| crystal | symmetry | method | cell volume V (Z = 2) [Å³] |
|---|---|---|---|
| As2O2Cl6 | C2/m | r2SCAN+D4 | 524.4 |